With r2SCAN, we obtain for tetragonal ScHf<sub>2</sub>Ir<sub>9</sub> intermetallic (space group P4/mmm, tetragonal) an unscreened plasma energy of the conduction electrons of 5.69 eV, a minimum Drude plasma frequency over polarization directions of 5.40 eV, a lowest bulk plasmon energy of 13.82 eV, a −ε′/ε″ (633 nm) of 0.07, a total solar absorptance of an opaque surface of 37 % and a T<sub>vis</sub> of a 10 nm film of 22 %.